[DFT-r2SCAN] Ni6CuGa5 (space group Cmmm): Ni–Ga nearest-neighbor distance = 2.43 angstrom, Ni–Cu nearest-neighbor distance = 2.50 angstrom
[DFT-r2SCAN] Mg-Pt-Ga compound MgPtGa5 (space group P4/mmm, tetragonal): reflectance (λ = 450 nm) = 74 %, reflectance (λ = 550 nm) = 69 %, reflectance (λ = 633 nm) = 75 %, reflectance (λ = 650 nm) = 76 %
[DFT-r2SCAN] V-Co-Be compound VCo3Be2 (space group P-3m1, trigonal): bulk modulus B = 197 GPa
[r²SCAN+rVV10] R3c Ag3AsS3(11-20) on P42/mnm MgF2(110): interfacial work of separation = 0.596 J m⁻², minimum atom–atom distance between film and substrate = 2.39 angstrom, dipole-induced potential shift at the interface = -0.318 eV
[DFT-r2SCAN] barium titanium oxide (BaTi2O5) (space group C2, monoclinic) (remark: signs depend on the cell's orientation): second harmonic generation (SHG) coefficient d22 = 9.87 pm/V, second harmonic generation (SHG) coefficient d16 = 2.89 pm/V, second harmonic generation (SHG) coefficient d23 = 2.44 pm/V, second harmonic generation (SHG) coefficient d14 = 0.17 pm/V
[DFT-r2SCAN] calcium titanium nitride (CaTiN2) (space group R-3m, rhombohedral): formation energy = -1.60 eV/atom
[DFT-PBEsol] CaLaPdZn2 (space group Imm2), +2.4% biaxial strain in the (100) plane, other dimensions held: lowest optical phonon frequency at Γ (imaginary shown as negative) = 72.30 cm-1
[DD-RSH-CAM] La3BO3N2 (space group Pnma), O vacancy, site 4c at 0.4 0.25 0.42 (remark: further charges may be stable): double donor level (2+/+) above E_v = 2.55 eV, double donor level (2+/+) below E_c = 0.14 eV, donor level (+/0) above E_v = 2.57 eV, donor ionization energy (+/0) = 0.12 eV
[DFT-HSE06] rubidium molybdenum oxide (Rb3MoO4) (space group Pmn2_1, orthorhombic): max. abs. magnetic moment per Mo atom (within atomic spheres) = 0.39 μ_B
[DFT-HSE06] monoclinic HfO2, migration of the Pd interstitial, +2 charge state: E_m in the (1 0 0) plane = 3.81 eV
[DFT-HSE06] lanthanum oxide (La4O) (space group Pm-3m, cubic), (110) plane strained biaxially by -2.4%, remaining dimensions unchanged: lowest optical phonon frequency at Γ (imaginary shown as negative) = 68.55 cm-1
[r²SCAN+D3(BJ)] cadmium bromide (CdBr2), sheet, parallel-stacked bilayer, Br on top of Br: calculated band gap = 3.78 eV
[DFT-r2SCAN] hafnium titanium carbide (Hf2TiC3) (space group P-3m1, trigonal): elastic shear modulus = 189 GPa, modulus of elasticity = 453 GPa
[r²SCAN+rVV10] hexagonal close-packed Os(0001) with a tetragonal NbAs(001) overlayer: minimum atom–atom distance between film and substrate = 2.63 angstrom
[DFT-r2SCAN] Zr3Tl2OF12 (space group R-3m, rhombohedral): r2SCAN band gap before spin-orbit correction = 4.80 eV
[DFT-HSE06] calcium scandium titanium oxide (CaSc2TiO6) (space group R3, rhombohedral): calculated band gap = 5.21 eV
[DFT-r2SCAN] Ca2OTe (space group P4/nmm, tetragonal): energy offset between the first and second valence bands = 0.00 eV
[r²SCAN+rVV10] PBr5 (space group Pbcm): conduction-band mass along the layers = 3.1 m_e, m*_DOS (electrons) = 1.5 m_e, effective density of states in the conduction band at 300 K = 4.7e+19 cm^-3, energy separation to the next conduction band = 0.00 eV, hole eff. mass = 3.0 m_e, effective hole mass in the layer plane = 3.0 m_e
[r²SCAN+rVV10] Al9O12(NO2)F2 (space group P1): net magnetic moment μ = 0.00 μB per atom
[DFT-PBEsol] GaAlBi2 (space group R3m) (remark: metallic, and in good metals electrons carry most of the heat; the lattice part leaves out scattering by electrons, so may be too high): lowest optical phonon frequency at Γ (imaginary shown as negative) = 28.05 cm-1, Tr(κ_L)/3 at 300 K = 12.36 W/m·K, in-plane (⊥ c) lattice thermal conductivity at 300 K = 12.34 W/m·K, κ_L along the c axis at 300 K = 12.41 W/m·K, average κ_L at 300 K (isotopically pure) = 12.41 W/m·K
[r²SCAN with HSE06 band edges] MgB9N (space group R-3m), Si on N's site, in the growth that favours it most (remark: further charges may be stable): defect formation energy at mid-gap = 4.04 eV
[r²SCAN+U] Cs2U3TaO12 (space group C2/m): net magnetic moment μ = 0.00 μB per atom
[r²SCAN+rVV10 with HSE06 band edges] ordered Hg0.5Cd0.5Te (space group P-4m2, tetragonal), point defect Li(Cd), growth conditions most conducive to defect formation: formation energy in the +1 charge state with the Fermi level at the valence band maximum = 0.98 eV, formation energy in the 0 charge state with the Fermi level at the valence band maximum = 0.64 eV, formation energy in the -1 charge state with the Fermi level at the valence band maximum = 0.66 eV
[DFT-r2SCAN] Tb-Ni-Ga compound Tb4Ni10Ga21 (space group C2/m, monoclinic): ω_p = 3.61 eV, rms Fermi velocity ⟨v_F²⟩^(1/2) = 5.16 ×10⁵ m/s, ρ_0λ product = 20.7 ×10⁻¹⁶ Ω m², minimum plasma frequency = 1.73 eV, maximum plasma frequency = 5.52 eV, figure of merit ρλ along the optimal transport axis = 9.29 ×10⁻¹⁶ Ω m²